DFT results

Within SevenNet-l3i5 (machine-learned potential), Li$_2$SrPbAs$_2$ (P$\bar{3}$m1, no. 164) is found to have a unit cell volume (Z = 1) of 137.5 Å³ and a volume per atom of 22.92 Å³.